(110)-oriented Co2Pd2Ni surface (space group I4mm, no. 107), 3.7 Å thick film / HSE06 / average DOS within approximately ±0.2 eV of the Fermi level: 0.239 states/eV per atom / DOS spin polarization near E_F: -15.87 % / max. atomic spin moment m_s: 2.304 Bohr magnetons
NaGeTaO5 (space group C2/c, no. 15) / r²SCAN / EFG V_zz (Na): 1.28 ×10²¹ V/m² / asymmetry parameter η of the Na EFG tensor: 0.50 / Na quadrupolar coupling magnitude: 3.23 MHz / highest nuclear quadrupole resonance frequency of sodium: 1.68 MHz / EFG V_zz (Ge): -1.91 ×10²¹ V/m² / asymmetry parameter η of the Ge EFG tensor: 0.77